At the r2SCAN+rVV10 level, Mg2VSe4F (space group Pm) (remark: the magnetic order is undecided) shows a magnetic moment of 1.8 μB/formula unit.
At the r2SCAN level, Cs2TiN2 (space group Ibam) shows a magnetic moment of 0.00 μB/formula unit.
At the r2SCAN+rVV10 level, CoTa2S6 (space group R-3m) (remark: the magnetic order is undecided) shows a magnetic moment of 0.2 μB/formula unit.
According to r2SCAN, MoFeNi6 (space group P4/mmm) has a magnetic moment of 5.97 μB/formula unit.
According to r2SCAN, CuTa2O6 (space group Immm) has a magnetic moment of 0.00 μB/formula unit.
According to PBEsol, FePt3Ni3 (space group R3m) (remark: another spin order may be lower) has a magnetic moment of 5.54 μB/formula unit.
At the PBE level, Cr2OS2 (space group P4/mmm) shows a magnetic moment of 0.00 μB/formula unit.
At the r2SCAN level, RbBe2(BO3)F2 (space group R32) shows a magnetic moment of 0.00 μB/formula unit.